Computed values

Task: estimate the r²SCAN result for Ba2Au4InGe3 in P-4m2.
Answer: permittivity at 633 nm (ε1) -3.1 and permittivity at 633 nm (ε2) 14

Task: estimate the r²SCAN result for Ir1 Mn1 Ni6 in No. 123.
Answer: permittivity at 633 nm (ε1) -9.9 and permittivity at 633 nm (ε2) 27

Task: estimate the r²SCAN result for Sc4SbPSe2 in P2/m.
Answer: permittivity at 633 nm (ε1) 5.3 and permittivity at 633 nm (ε2) 8.2

Task: estimate the r²SCAN result for Al3 Cu1 Rh4 in No. 166.
Answer: permittivity at 633 nm (ε1) -2.5 and permittivity at 633 nm (ε2) 17

Task: estimate the r²SCAN result for NiRhAs4 in P21/c.
Answer: permittivity at 633 nm (ε1) 12 and permittivity at 633 nm (ε2) 29

Task: estimate the r²SCAN result for Ag1 Au1 Zn3 in No. 62.
Answer: permittivity at 633 nm (ε1) -22 and permittivity at 633 nm (ε2) 18

Task: estimate the r²SCAN result for O1 Os1 P1 Pr1 in No. 129.
Answer: permittivity at 633 nm (ε1) 14 and permittivity at 633 nm (ε2) 11

Q: What does r²SCAN give for Co4 Hf1 Pd1 in No. 216?
A: The permittivity at 633 nm (ε1) is -6.4 and the permittivity at 633 nm (ε2) is 18.

Q: What does r²SCAN give for Pr12Re5C15 in P-62m?
A: The permittivity at 633 nm (ε1) is 8.1 and the permittivity at 633 nm (ε2) is 15.

Q: What does r²SCAN give for Al1 Sc2 Y1 in No. 71?
A: The permittivity at 633 nm (ε1) is -0.51 and the permittivity at 633 nm (ε2) is 20.

Q: What does r²SCAN give for YWC2 in Pnma?
A: The permittivity at 633 nm (ε1) is 6.1 and the permittivity at 633 nm (ε2) is 19.

Task: estimate the r²SCAN+rVV10 result for Se3 Sr2 Y1 in No. 164.
Answer: permittivity at 633 nm (ε1) 1.1 and permittivity at 633 nm (ε2) 0.88

Task: estimate the r²SCAN result for Ga1 Zn5 in No. 38.
Answer: permittivity at 633 nm (ε1) -22 and permittivity at 633 nm (ε2) 53

Task: estimate the r²SCAN result for Ba2 Hf1 N4 Nb1 in No. 99.
Answer: permittivity at 633 nm (ε1) 3.8 and permittivity at 633 nm (ε2) 1.5

Task: estimate the r²SCAN result for Mg7In4Sn in P-3m1.
Answer: permittivity at 633 nm (ε1) -28 and permittivity at 633 nm (ε2) 18

Task: estimate the r²SCAN result for In2 Pd1 Rh2 Zn1 Zr3 in No. 38.
Answer: permittivity at 633 nm (ε1) 5.4 and permittivity at 633 nm (ε2) 24

Task: estimate the r²SCAN result for DyNiAl in P-62m.
Answer: permittivity at 633 nm (ε1) 2.8 and permittivity at 633 nm (ε2) 21

Task: estimate the r²SCAN result for Hf4 Mo1 Zn3 in No. 123.
Answer: permittivity at 633 nm (ε1) 4.9 and permittivity at 633 nm (ε2) 22

Q: What does r²SCAN give for Sc8C4O in R-3m?
A: The permittivity at 633 nm (ε1) is 2.6 and the permittivity at 633 nm (ε2) is 13.

Q: What does r²SCAN+rVV10 give for Ca2InSbP in P21/m?
A: The permittivity at 633 nm (ε1) is 1.4 and the permittivity at 633 nm (ε2) is 7.9.

Task: estimate the r²SCAN result for ZrTa2Tc3 in P4/mmm.
Answer: permittivity at 633 nm (ε1) 24 and permittivity at 633 nm (ε2) 26

Q: What does r²SCAN give for ZrNb2Ga2 in P4/mbm?
A: The permittivity at 633 nm (ε1) is 4.3 and the permittivity at 633 nm (ε2) is 18.

Q: What does r²SCAN+U give for Fe1 O6 Ru2 in No. 136?
A: The permittivity at 633 nm (ε1) is 7.5 and the permittivity at 633 nm (ε2) is 9.4.

Q: What does r²SCAN+rVV10 give for As1 Se5 in No. 8?
A: The permittivity at 633 nm (ε1) is 12 and the permittivity at 633 nm (ε2) is 14.

Q: What does r²SCAN give for Cu3 Ni1 in No. 12?
A: The permittivity at 633 nm (ε1) is -11 and the permittivity at 633 nm (ε2) is 18.

Q: What does r²SCAN give for Hf6 Ru1 Sb2 in No. 189?
A: The permittivity at 633 nm (ε1) is 2.5 and the permittivity at 633 nm (ε2) is 21.

Q: What does r²SCAN give for In9Ga2Sn in P4/mmm?
A: The permittivity at 633 nm (ε1) is -44 and the permittivity at 633 nm (ε2) is 19.

Task: estimate the r²SCAN result for In1 Ir2 Mg2 Sc5 in No. 127.
Answer: permittivity at 633 nm (ε1) -0.41 and permittivity at 633 nm (ε2) 15

Task: estimate the r²SCAN result for Li2 Rh1 Si2 in No. 166.
Answer: permittivity at 633 nm (ε1) 5.0 and permittivity at 633 nm (ε2) 13

Task: estimate the r²SCAN result for Nb1 Ni2 Pd1 in No. 59.
Answer: permittivity at 633 nm (ε1) 8.4 and permittivity at 633 nm (ε2) 34

Q: What does r²SCAN give for Ca2Pd2Pt in C2/c?
A: The permittivity at 633 nm (ε1) is -0.66 and the permittivity at 633 nm (ε2) is 15.

Q: What does r²SCAN give for Cu1 Rh2 Zr1 in No. 225?
A: The permittivity at 633 nm (ε1) is 3.6 and the permittivity at 633 nm (ε2) is 17.